Simulation summary

HSE12s run on hexagonal Laves phase Mn2Co3Ge in P63/mmc finished: near-Fermi-level density of states (DOS, window half-width ≈ 0.4 eV) = 0.333 states/eV per atom, spin polarization P close to the Fermi level = -31.46 %, largest atomic spin magnetic moment = 4.524 μB